First-principles data

Crystal & Space group & Case & expt. & Theory & Calculated E$_{gap}$ [eV] \\
\hline
Al$_{2}$MgO$_{4}$ & Cmce & - & - & HSE06 & 5.38 \\
In$_{2}$O$_{3}$ & C2/m & - & In2O3 (cubic, Ia-3): band gap 2.8 eV & HSE06 & 2.05 \\
ordered Ge$_{0.5}$Si$_{0.5}$C & P$\bar{4}$m2 & -1.2% (001) biaxial strain & - & HSE06 & 2.20 \\
V2O5 & Fdd2 & - & V2O5 (phase not stated): optical gap 2.2 eV (undoped) & GW (G0W0 from r2SCAN) & 5.10 \\
Ti$_{3}$Y$_{2}$O$_{9}$ & Pnma & - & - & HSE06 & 3.85 \\
Rb4Li4Te3Se & I4mm & - & - & WC & 2.16 \\
Al$_{4}$AsSe$_{3}$ & I4/mmm & - & - & HISS & 0.00 \\
ZrHf$_{2}$Se$_{4}$Te$_{2}$ & Cm & with the lattice vectors of Hf$_{2}$TiSe$_{4}$Te$_{2}$ & - & MS-B86bl & 0.00 \\